kalsilite (KAlSiO4) (P63) was studied in DFT-r2SCAN, where its volume of the conventional unit cell equals 201.5 Å³, its number of atoms in the cell equals 14 and its volume per atom equals 14.39 Å³.
monoclinic Ga1 Li1 S3 Si3 Zn1 (C2/m) was studied in r2SCAN+rVV10, where its volume of the unit cell (Z = 8) equals 1433 Å³.
tetragonal Al1 Co1 Ni1 Ti1 (P4_222) was studied in MACE-MPA-0 (machine-learned potential), where its volume of the unit cell (Z = 4) equals 202.5 Å³ and its volume per atom equals 12.66 Å³.
Within DFT-PBE, Lu3ScS4 (Pm-3m) is found to have a volume of the conventional unit cell (8 atoms) of 153.2 Å³.
orthorhombic Br2 F1 N3 Nb3 (Pmmn) was studied in r2SCAN+rVV10, where its cell volume V equals 343.4 Å³ and its number of formula units Z equals 2.
Within DFT-PBE, Hf5ZrN8 (I-4) is found to have a cell volume of 439.0 Å³ and a number of formula units Z of 2.
Within TPSSh, monoclinic K2 Pb1 Te4 Zr1 (P2/m) is found to have a cell volume V of 285.5 Å³, a number of formula units Z of 1 and a volume per atom of 35.69 Å³.
GaSbO4 (Pmc21) was studied in DFT-HSE06, where its cell volume V (Z = 2) equals 140.5 Å³.
Within r2SCAN+rVV10, orthorhombic Ge1 Hf1 O8 Ti2 (Pmmm) is found to have a unit-cell volume of 128.0 Å³ and a number of atoms in the cell of 12.
Within r2SCAN+rVV10, triclinic Mo14 O76 Te1 V14 (P1) is found to have a cell volume V of 1429 Å³ and a number of atoms in the cell of 105.
rhombohedral Ba3 Ge1 O1 S4 (R3m) was studied in mBEEF, where its unit cell volume (hexagonal axes) equals 794.1 Å³ and its number of formula units Z equals 3.
Within WC, trigonal Be2 Mg1 P2 (P-3m1) is found to have a unit cell volume of 70.62 Å³, a number of formula units Z of 1 and a volume per atom of 14.12 Å³.